First-principles data

[DFT (r2SCAN)] Au1 Cu2 Pt3 (space group P3̄m1): lightness (L*) = 85, colour parameter a* = 0.00, b* = 5, C* value in CIELAB color space = 5
[r2SCAN+rVV10] As1 In1 Te2 Y4 (space group P2/m): lightness (L*) = 64, colour parameter a* = 1, b* = -1, C* value in CIELAB color space = 1
[DFT (r2SCAN)] Mg8 Pd2 Rh1 (space group C2/m): lightness (L*) = 84, colour parameter a* = 5, b* = 1, C* value in CIELAB color space = 5
[DFT (r2SCAN)] Mo4 P3 (space group Pnma): lightness (L*) = 78, colour parameter a* = 1, b* = 1, C* value in CIELAB color space = 1
[DFT (r2SCAN)] As2 Pt1 Se3 Y6 (space group C2/m): lightness (L*) = 55, colour parameter a* = 2, b* = -6, C* value in CIELAB color space = 7
[DFT (r2SCAN)] Ca1 Ni2 Zn10 (space group Fmmm): lightness (L*) = 85, colour parameter a* = 0.00, b* = 0.00, C* value in CIELAB color space = 0.00
[DFT (r2SCAN)] Al1 Ge1 Pt4 Sc2 (space group Amm2): lightness (L*) = 76, colour parameter a* = -2, b* = 3, C* value in CIELAB color space = 3
[DFT (r2SCAN)] Ca2 Ni1 Pt1 Zn1 (space group Imm2): lightness (L*) = 76, colour parameter a* = 0.00, b* = 7, C* value in CIELAB color space = 7